DFT results

r2SCAN gives chalcopyrite AgInTe₂ a unit-cell volume (Z = 4) of 544.7 Å³.
PBE gives AlGaN₃Sc (space group Imm2) a unit-cell volume (Z = 2) of 120.0 Å³.
PBEsol predicts that InO₁₄Sc₃Si₄ (space group R3̄m) has a unit-cell volume (hexagonal axes, Z = 3) of 610.4 Å³ and a volume per atom of 9.249 Å³.
r2SCAN gives SeZn (space group R3m) a unit-cell volume (hexagonal axes, 30 atoms) of 682.6 Å³.
r²SCAN+rVV10 gives Au₂BaBi₂ (space group P2₁/m) a unit-cell volume (10 atoms) of 283.3 Å³.
r2SCAN gives calcium-ferrite-type CaGa₂O₄ a unit-cell volume of 287.3 Å³ and a number of formula units Z of 4.
PBE predicts that Al₁₀Ni₂Sc (space group Cmcm) has a unit-cell volume (52 atoms) of 807.0 Å³.
r²SCAN+U gives NaO₄TiV (space group P2₁) a unit-cell volume of 144.6 Å³ and a number of atoms in the cell of 14.
LDA gives NbSi₂Ti₈ (space group Pbam) a unit-cell volume of 340.6 Å³, a number of atoms in the cell of 22 and a volume per atom of 15.48 Å³.
r2SCAN gives As₂MgSb₂Sr₄Zn (space group Cm) a unit-cell volume of 613.5 Å³, a number of formula units Z of 2 and a volume per atom of 30.68 Å³.
PET-OMAD-S (machine-learned potential) gives AsGa₃InP₃ (space group R3m) a unit-cell volume (hexagonal axes) of 529.5 Å³, a number of formula units Z of 3 and a volume per atom of 22.06 Å³.
r2SCAN predicts that La3Pd3Ag (space group C2/m) has a unit-cell volume (28 atoms) of 693.8 Å³.
PBEsol predicts that CdPb₂SSe₂ (space group Imm2) has a unit-cell volume of 304.9 Å³, a number of formula units Z of 2 and a volume per atom of 25.41 Å³.
LDA gives BiSeZr (space group Immm) a unit-cell volume (12 atoms) of 283.3 Å³.
MACE-MPA-0 (machine-learned potential) predicts that AlCu₂Sn₃ (space group Fmm2) has a unit-cell volume of 477.5 Å³ and a number of formula units Z of 4.
PBE gives AsGa₄P₃ (space group Cm) a unit-cell volume of 344.8 Å³, a number of atoms in the cell of 16 and a volume per atom of 21.55 Å³.
r²SCAN+rVV10 gives As₂BaLaS₆ (space group P2₁/c) a unit-cell volume (40 atoms) of 984.0 Å³.
r2SCAN predicts that Ir₃PtSi₄ (space group Pm) has a unit-cell volume (Z = 1) of 115.4 Å³.
GFN1-xTB (tight binding) gives NbO₈Ti₃ (space group C2/m) a unit-cell volume of 226.6 Å³ and a number of formula units Z of 2.
r²SCAN+D3(BJ) predicts that Bi₂TeZn (space group R3m) has a unit-cell volume (hexagonal axes) of 402.6 Å³ and a number of formula units Z of 3.
PBEsol predicts that As₂In₃Sb (space group I4̄m2) has a unit-cell volume of 363.8 Å³, a number of formula units Z of 2 and a volume per atom of 30.32 Å³.
PBEsol gives NbMoN2 (space group P-3m1) a unit-cell volume of 40.72 Å³ and a number of atoms in the cell of 4.
r2SCAN predicts that Cu2CrOsO6 (space group R3) has a unit-cell volume (hexagonal axes, 30 atoms) of 301.2 Å³ and a volume per atom of 10.04 Å³.
rev-vdW-DF2 gives BiF3 (space group Cmcm) a unit-cell volume of 219.7 Å³ and a number of formula units Z of 4.